DFT results

r2SCAN+U predicts that Cr2O5 (space group C2/c, No. 15) has a net magnetic moment of 0.00 μB per formula unit.
r2SCAN gives zinc-blende CuCl a total spin moment of 0.00 μB per formula unit.